{"compound": "trigonal ordered Cs0.5Rb0.5CdP", "space_group": "#164", "method": "r²SCAN", "V/N [Å3/atom]": 31.5}
{"compound": "Rb3Tl3AgCl8", "space_group": "C2/m", "method": "r2SCAN+rVV10", "V/N [Å3/atom]": 34.4}
{"compound": "SiTeSe", "space_group": "P-1", "method": "r2SCAN+rVV10", "V/N [Å3/atom]": 30.6}
{"compound": "triclinic AsK3LiNa2P17", "space_group": "#1", "method": "r²SCAN", "V/N [Å3/atom]": 25.8}